DFT results

Compound	Symmetry	Theory	Remark	Result
Ba₂FeLi	R3m, rhombohedral	HSE	not the ground state	cell volume (hexagonal axes) 529.1 Å³; number of atoms in the cell 12; volume per atom 44.09 Å³
ZnCu₂Ge	Fm3̄m, cubic	AM05	-	unit cell volume (Z = 4) 211.8 Å³